Compound  Space group  Functional  Result
monoclinic Sr2ZrTiO6  #12  MACE-MPA-0+D3(BJ) (machine-learned potential)  shear modulus (VRH average) 73.53 GPa; Young's modulus E in the Hill approximation 192.1 GPa; polycrystalline Poisson's ratio ν (Hill average) 0.306; speed of sound (longitudinal, polycrystalline) 7.107 km s⁻¹; polycrystalline shear wave velocity 3.755 km s⁻¹; Debye temperature (elastic) 530.6 K
monoclinic Cd3HgZnSTe4  #8  MACE-MPA-0 (machine-learned potential)  shear modulus (VRH average) 14.29 GPa; Young's modulus E in the Hill approximation 38.04 GPa; largest normal-mode wavenumber at the simulation cell's Brillouin-zone center 248.9 cm-1; excess enthalpy over a mechanical mixture of Cm Cd4ZnSTe4 and Cm Hg4ZnSTe4 11.69 meV per atom; polycrystalline Poisson's ratio ν (Hill average) 0.331; speed of sound (longitudinal, polycrystalline) 3.135 km s⁻¹